compound, symmetry, theory, volume-specific absorption cross-section σ_abs/V of a small sphere in H₂O (400–700 nm) [μm²/μm³], volume-specific absorption cross-section σ_abs/V of a small sphere in H₂O (700–1350 nm) [μm²/μm³]
ZrPt5Au2, Fmmm, DFT-r2SCAN, 11, 3.1
Cr2NiIr, P4/mmm, DFT-r2SCAN, 7.2, 3.9
CaRh2GaSn, P4/nmm, DFT-r2SCAN, 24, 6.1
Ti8CN4, R-3m, DFT-r2SCAN, 16, 5.3
NiNb2Te2Se4, C2/m, r²SCAN+rVV10, 11, 4.4
Mg2Rh2B, Cmmm, DFT-r2SCAN, 21, 7.6
Sn3Ni4MgSr2, P-4m2, DFT-r2SCAN, 29, 6.5
Pd5Cu2Sn, I4/mmm, DFT-r2SCAN, 20, 4.1